LaCrO4Cl [P21/c]
functional: r2SCAN+U with independent particles and r2SCAN+U's gap, where absorption reaches 1 per μm
photon energy at which the absorption coefficient reaches 1 μm⁻¹: 2.80 eV